Crystal & Space group & Functional & Result \\
\hline
monoclinic Ga6P4SbAs & Pm, monoclinic & MACE-MPA-0 (machine-learned potential) & unit cell volume (Z = 1) 271.7 Å³ \\
orthorhombic Ta2TiZrGe2 & Cmcm, orthorhombic & PET-OMat-S (machine-learned potential) & unit cell volume (24 atoms) 433.8 Å³; volume per atom 18.07 Å³ \\
Ti5CN4 & I4/mmm & DFT-PBEsol & unit cell volume 188.0 Å³; number of atoms in the cell 20 \\
zinc-blende BP & F-43m, cubic & r2SCAN+D3(BJ) & unit cell volume (8 atoms) 91.94 Å³ \\
hexagonal Co5Ir & P-62m, hexagonal & MACE-MPA-0 (machine-learned potential) & unit cell volume (6 atoms) 69.52 Å³ \\
monoclinic BiSnAuNi & P2_1/m, monoclinic & DFT (r2SCAN) & unit cell volume 168.2 Å³; number of atoms in the cell 8 \\
monoclinic PbNiNa2O4 & P2/m, monoclinic & DFT (r2SCAN) & unit cell volume 94.85 Å³; number of atoms in the cell 8 \\
monoclinic Zn3Te2Se & Cc, monoclinic & r2SCAN+rVV10 & unit cell volume 628.1 Å³; number of formula units Z 4 \\
orthorhombic InAlRhIrFe2Hf2 & I2_12_12_1, orthorhombic & DFT-PBEsol & unit cell volume (Z = 4) 476.7 Å³ \\
tetragonal TbBaSb & I4/mmm, tetragonal & DFT (r2SCAN) & unit cell volume (Z = 4) 436.2 Å³; volume per atom 36.35 Å³ \\
tetragonal W3Ag3F22 & P4/m, tetragonal & r2SCAN+U & unit cell volume 528.4 Å³; number of formula units Z 1 \\
monoclinic MnCdSSe & Cm, monoclinic & SevenNet-0 (machine-learned potential) & unit cell volume 416.2 Å³; number of formula units Z 4 \\
triclinic Pt14CrNb & P-1, triclinic & DFT (r2SCAN) & unit cell volume (Z = 1) 244.5 Å³ \\
tetragonal AuLi3O3 & P4_2/mnm, tetragonal & DFT-PBE & unit cell volume (Z = 4) 306.1 Å³ \\
trigonal HfNa2Cl6 & P-31m, trigonal & r2SCAN+rVV10 & unit cell volume 220.8 Å³; number of atoms in the cell 9 \\
tetragonal Mg4KSb3 & P4/mmm, tetragonal & DFT (r2SCAN) & unit cell volume (8 atoms) 245.6 Å³; volume per atom 30.70 Å³ \\
tetragonal In5Ti4Sc & P4/mmm, tetragonal & DFT (r2SCAN) & unit cell volume 195.7 Å³; number of atoms in the cell 10 \\
tetragonal GaIr2Ca2Si & P4mm, tetragonal & DFT-PBEsol & unit cell volume 119.7 Å³; number of atoms in the cell 6 \\
monoclinic Mo4Ti3Na3Si4N16 & Pm, monoclinic & DFT (r2SCAN) & unit cell volume (30 atoms) 312.0 Å³ \\
CuAu-I ordered GaInAs2 & - & PET-OMAD-S (machine-learned potential) & unit cell volume 101.7 Å³; number of formula units Z 1 \\
TaNbPt & Fmmm & DFT (r2SCAN) & unit cell volume (24 atoms) 423.5 Å³ \\
Ti3Nb3GeSi2 & P-62m & DFT (r2SCAN) & unit cell volume (Z = 1) 144.5 Å³ \\
CsCl-type TlCa & - & DFT (r2SCAN) & unit cell volume (Z = 1) 57.36 Å³ \\
orthorhombic Pd5Ir3 & Cmmm, orthorhombic & DFT-PBEsol & unit cell volume 228.8 Å³; number of formula units Z 2 \\
GeBiSbTe4 & R3m & rev-vdW-DF2 & unit cell volume (hexagonal axes, Z = 3) 677.0 Å³ \\
orthorhombic ThRa2O4 & Pbam, orthorhombic & hybrid DFT (HSE06) & unit cell volume 284.8 Å³; number of atoms in the cell 14 \\
tetragonal AlInZrTa & P4mm, tetragonal & DFT-PBEsol & unit cell volume 74.83 Å³; number of atoms in the cell 4 \\
cubic PbRhTiLi & F-43m, cubic & r2SCAN+rVV10 & unit cell volume (16 atoms) 254.1 Å³ \\
tetragonal AuCs5O2Te & P4/mmm, tetragonal & PET-OMat-S (machine-learned potential) & unit cell volume 365.3 Å³; number of atoms in the cell 9; volume per atom 40.59 Å³ \\
NaCl-type NaI & - & DFT-PBE & unit cell volume (Z = 4) 279.0 Å³ \\
LiGdP4O12 & C2/c & DFT (r2SCAN) & unit cell volume 897.8 Å³; number of formula units Z 4 \\
LiBaPu2N4 & Cmcm & DFT (r2SCAN) & unit cell volume (32 atoms) 476.8 Å³ \\